First-principles data

compound & space group & system & method & remark & Seebeck coefficient (1e+18 cm⁻³ doping, 300 K) [μV/K] & Seebeck coefficient (1e+19 cm⁻³ doping, 300 K) [μV/K] & Seebeck coefficient (1e+20 cm⁻³ doping, 300 K) [μV/K] & Seebeck coefficient (1e+21 cm⁻³ doping, 300 K) [μV/K] \\
\hline
PSSe$_{3}$Y & P$\bar{1}$ & p-type carriers & HSE06 with spin–orbit coupling & - & 576 & 380 & 196 & 64 \\
CdCN$_{3}$H$_{6}$Br$_{3}$ & C2/c & p-type carriers & HSE06 with spin–orbit coupling & - & 715 & 517 & 318 & 113 \\
GaAl2P3 & Cc & holes & r2SCAN with spin–orbit coupling & - & 568 & 372 & 189 & 57 \\
B$_{3}$Be$_{2}$KO$_{7}$ & C2/c & p-type carriers & HSE06 with spin–orbit coupling & - & 715 & 517 & 321 & 141 \\
K2Se2O7 & C2/c & electrons & HSE06 with spin–orbit coupling & - & -447 & -253 & -93 & -21 \\
sillenite-type Bi$_{12}$GeO$_{20}$ & - & p-type carriers & HSE06 with spin–orbit coupling & - & 606 & 408 & 221 & 77 \\
BaO$_{8}$V$_{2}$Zr & P$\bar{3}$m1 & p-type carriers & HSE06 with spin–orbit coupling & - & 626 & 428 & 230 & 74 \\
FOY & Pnma & p-type carriers & r2SCAN with spin–orbit coupling & - & 683 & 486 & 293 & 145 \\
PSe$_{4}$Y & P$\bar{1}$ & p-type carriers & r2SCAN with spin–orbit coupling & - & 634 & 437 & 245 & 75 \\
AlBLi$_{2}$O$_{4}$ & P2$_{1}$/c & p-type carriers & r2SCAN with spin–orbit coupling & The holes are so heavy that they may hop rather than move in bands, which the calculation assumes & 787 & 589 & 390 & 189 \\
AsB$_{2}$P & I$\bar{4}$2d & p-type carriers & r2SCAN with spin–orbit coupling & - & 467 & 277 & 123 & 35 \\
Mg$_{3}$S$_{2}$Se & Immm & p-type carriers & r2SCAN with spin–orbit coupling & - & 580 & 382 & 192 & 52 \\